Compound; Symmetry; System; Functional; Remark; κL (isotopically pure) [W m⁻¹ K⁻¹]; CV/V [MJ/(m³ K)]; Heat-capacity-weighted anharmonic linewidth (% of frequency); Percentage ratio of third-order to harmonic forces under classical thermal sampling
Si; Ia-3; at 300 K; r2SCAN meta-GGA; "metallic, and in good metals electrons carry most of the heat; the lattice part leaves out scattering by electrons, so may be too high"; 37; 1.84; 0.42; 17